2H-CuAlO2 [P63/mmc], holes by PBEsol on HSE06 bands -> a-axis conductivity mass at 300 K 2.2 mₑ, transport effective mass in the c direction at 300 K 12 mₑ